Calculated properties

Within DFT-r2SCAN, tetragonal Y3P2Se [I4/mmm, No. 139] is found to have a PDOS(EF) of yttrium 4d orbitals per eV per atom of Y of 0.41, a PDOS(EF) of phosphorus 3p orbitals per eV per atom of P of 0.071 and a PDOS(EF) of selenium 4p orbitals per eV per atom of Se of 0.059.

orthorhombic Y3Ge5 (yttrium germanide) [Fdd2, No. 43] was studied in DFT-r2SCAN, where its superconducting energy gap equals 0.77 meV, its relative variation of the superconducting energy gap Δ equals 65 %, its London penetration length equals 100 nm, its coherence length ξ equals 57 nm, its phonon-enhanced Sommerfeld coefficient equals 14 mJ/(K² mol of formula units) and its density of states at the Fermi level for both spins equals 0.40 per eV per atom.

monoclinic BaSrLaNbO6 [Cm, No. 8] was studied in r2SCAN+D3(BJ)-ATM, where its E_form equals -3.3 eV per atom.

Within DFT-r2SCAN, TaPdAu4 [C2/m] is found to have a real part of the dielectric constant at a wavelength of 633 nm of 3.1 and an imaginary permittivity ε″ at 633 nm of 20.

tetragonal ordered Sn2.5Ge0.5C2 [I-4, No. 82] was studied in DFT-r2SCAN, where its harmonic mean of the directional hole effective masses equals 0.109 m_0.

tetragonal Ta-Re compound Ta2Re [I4/mmm, No. 139] was studied in DFT-PBEsol, where its mean atomic volume equals 16 Å3/atom.

C36 TiCr2 was studied in DFT-r2SCAN, where its elastic shear modulus equals 76.8 GPa, its Young's modulus E equals 206 GPa, its Poisson's ratio equals 0.34, its density equals 6.35 g/cm³, its B equals 212 GPa and its A^U equals 0.08. In the lab, TiCr2 (C14, P63/mmc) shows a bulk modulus of 159 GPa.

monoclinic K2PaSb2Se6 [C2/m, No. 12] was studied in r2SCAN+rVV10, where its density of states effective mass for electrons equals 1.6 m_0, its effective DOS Nc (T = 300 K) equals 5.1e+19 cm^-3, its ΔE to next CB (same spin) equals 0.03 eV, its density of states effective mass of holes equals 20 m_0, its effective density of states for holes at T = 300 K equals 2.2e+21 cm^-3 and its ΔE to next VB (same spin) equals 1.08 eV.